{"compound": "(1 0 0) F5P surface", "space_group": "I4/m, #87", "system": "top layer a half-occupied layer of F, then F", "method": "r2SCAN+rVV10", "mean of the two principal surface stresses (tension positive) [N/m]": 0.1}
{"compound": "Ti3MoSi2Ge2", "space_group": "Pmm2", "method": "PET-OMAD-S (machine-learned potential)", "remark": "without LO-TO splitting", "maximum zone-center phonon frequency (no LO-TO splitting) [cm⁻¹]": 419}
{"compound": "Al2N3P2Sb3", "space_group": "Cm, #8", "method": "PET-OMat-S (machine-learned potential)", "remark": "without LO-TO splitting", "maximum zone-center phonon frequency (no LO-TO splitting) [cm⁻¹]": 747}
{"compound": "RhRuSiZn", "space_group": "F-43m, #216", "method": "r2SCAN meta-GGA", "unscreened plasma energy of the conduction electrons [eV]": 6.33, "position of the lowest plasmon resonance [eV]": 20.16, "solar absorptance of an opaque sample [%]": 44, "VLT (10 nm film) [%]": 30, "⟨ε2^inter⟩ (800–2500 nm)": 12}
{"compound": "Mn3O6W", "space_group": "R-3, #148", "method": "r2SCAN+U, by a search for non-collinear orders", "total magnetic moment allowing for noncollinear order [μB per formula unit]": 0.00}
{"compound": "Tl2HgNpCl6", "space_group": "R3", "method": "r2SCAN+rVV10", "mh (∥ ab) [m_e]": 11, "effective hole mass along the crystallographic c axis [m_e]": 2.4}
{"compound": "tetragonal C2Y", "system": "temperature: 600 K", "method": "r2SCAN meta-GGA", "median vg (heat carriers, lowest-κ direction) [km s⁻¹]": 2.2}
{"compound": "Ge3Ir4La2Sb", "space_group": "P-4m2, #115", "method": "r2SCAN meta-GGA", "imaginary part of the dielectric constant due to interband transitions at 3 eV": 12, "imaginary part of the dielectric constant due to interband transitions at 5 eV": 9.9}